Computed values

Q: What does r²SCAN+SOC give for orthorhombic ZrGeTe3Se (Cmc2_1) (remark: The undoped crystal's own electrons and holes change the coefficient by 10 μV/K or more up to 10¹⁸ per cm³ at 600 K and up to 10¹⁹ at 900 K, and the second set's often at heavier doping and lower temperature too. Those values hang on the gap, and on giving electrons and holes the same relaxation time. r2SCAN usually makes a gap too narrow. HSE06 gives these bands a gap of 0.84 eV)?
A: The carrier concentration n = p in the undoped material at 300 K is 3.3e+14 cm⁻³, the carrier concentration n = p in the undoped material at 600 K is 2.7e+17 cm⁻³ and the carrier concentration n = p in the undoped material at 900 K is 3.7e+18 cm⁻³.

Task: estimate the r²SCAN+SOC result for montroydite (HgO) (Pnma).
Answer: carrier concentration n = p in the undoped material at 900 K 4.2e+16 cm⁻³

Task: estimate the HSE06+SOC result for half-Heusler HfIrSb.
Answer: carrier concentration n = p in the undoped material at 900 K 3.8e+15 cm⁻³

Q: What does r²SCAN+SOC give for Cu3P (P63cm) (remark: The undoped crystal's own electrons and holes change the coefficient by 10 μV/K or more up to 10²¹ per cm³ at 300 K, up to 10²¹ at 600 K and up to 10²¹ at 900 K, and the second set's often at heavier doping and lower temperature too. Those values hang on the overlap, and on giving electrons and holes the same relaxation time. r2SCAN can close a real gap)?
A: The carrier concentration n = p in the undoped material at 300 K is 3.2e+20 cm⁻³, the carrier concentration n = p in the undoped material at 600 K is 3.9e+20 cm⁻³ and the carrier concentration n = p in the undoped material at 900 K is 5.2e+20 cm⁻³.

Q: What does r²SCAN+SOC give for orthorhombic Zn7P10 (zinc phosphide) (Fdd2)?
A: The carrier concentration n = p in the undoped material at 900 K is 7e+15 cm⁻³.

Task: estimate the r²SCAN+SOC result for tetragonal RhGa3 intermetallic (P4_2/mnm) (remark: The undoped crystal's own electrons and holes change the coefficient by 10 μV/K or more up to 10²¹ per cm³ at 300 K, up to 10²¹ at 600 K and up to 10²¹ at 900 K, and the second set's often at heavier doping and lower temperature too. Those values, of which some even have their sign reversed, hang on the overlap, and on giving electrons and holes the same relaxation time. HSE06 gives these bands no gap).
Answer: carrier concentration n = p in the undoped material at 300 K 5.1e+20 cm⁻³, carrier concentration n = p in the undoped material at 600 K 5.9e+20 cm⁻³ and carrier concentration n = p in the undoped material at 900 K 7.1e+20 cm⁻³

Task: estimate the r²SCAN+SOC result for ZrS2 (R-3m) (remark: The undoped crystal's own electrons and holes change the coefficient by 10 μV/K or more up to 10¹⁸ per cm³ at 900 K, and the second set's often at heavier doping and lower temperature too. Those values hang on the gap, and on giving electrons and holes the same relaxation time. r2SCAN usually makes a gap too narrow. HSE06 gives these bands a gap of 1.62 eV).
Answer: carrier concentration n = p in the undoped material at 600 K 3.6e+15 cm⁻³ and carrier concentration n = p in the undoped material at 900 K 2.5e+17 cm⁻³

Task: estimate the r²SCAN+SOC result for tetragonal Sr4SbAsO (I4mm).
Answer: carrier concentration n = p in the undoped material at 900 K 1e+16 cm⁻³